DFT results

Q: What does MACE-MPA-0+D3(BJ) (machine-learned potential) give for Zn2LaBiO6 in R-3?
A: The cell volume V (hexagonal axes, 30 atoms) is 434.6 Å³.

Task: estimate the GGA-PBEsol result for NaNiO2 in P2_1/c.
Answer: cell volume V 78.15 Å³ and number of formula units Z 2